We ran r2SCAN+rVV10 on amorphous Sb29Te71 (remark: a learned potential made the glass; this method failed its lab check; its conductivities tend to be low) and found that its κAF at 600 K is 0.157 W/m·K. When monoclinic AgSe (C2/m) is calculated with r2SCAN, the nearest-neighbour bond length d(Ag–Se) is 2.57 angstrom. When rhombohedral SnZnAsSb (R3m) is calculated with SevenNet-l3i5 (machine-learned potential), the K0 is 46 GPa. When rhombohedral ordered Sn0.2Ge0.8 (R3m) (+1.6% uniaxial deformation along [0001]) is calculated with PBEsol, the lowest Γ-point phonon frequency excluding acoustic modes (imaginary reported as negative) is 36.80 cm⁻¹. When monoclinic BaAs2H8 (C2/m) is calculated with r2SCAN+D3(BJ), the formation energy is 0.00 eV atom⁻¹. When hexagonal elpasolite Cs2NaAlF6 (R-3m) (at 300 K) is calculated with r2SCAN, the 50% quantile of the κL-weighted phonon frequency distribution is 36 cm⁻¹ and the 90% quantile of the κL-weighted phonon frequency distribution is 91 cm⁻¹. We ran r2SCAN+rVV10 on trigonal CeLaCs2Se4 (P-3m1) and found that its mean Bader basin volume V_Bader of Cs is 38.9 Å³, its mean Bader basin volume V_Bader of La is 22.5 Å³, its mean Bader basin volume V_Bader of Ce is 21.9 Å³ and its mean Bader basin volume V_Bader of Se is 39.9 Å³. We ran r2SCAN+U shifted to the HSE06 gap on ferropseudobrookite (Ti2FeO5) and found that its calculated energy difference ΔE (absorption onset minus band gap) is 0.06 eV, its direct absorption edge (α = 10 μm⁻¹) is 3.97 eV, its optical absorption coefficient for vertical transitions at a wavelength of 589 nm is 1.9 per μm and its ideal solar cell efficiency η (thickness L = 0.5 μm, direct absorption) is 20.3 %.